{"formula": "Cd3ZnTe4", "sg": "P-43m", "xc": "r2SCAN+rVV10", "net moment [μB/formula unit]": 0.00}
{"formula": "lead indium niobium oxide Pb2InNb3O10", "sg": "Pmc21", "xc": "r²SCAN", "net moment [μB/formula unit]": 0.00}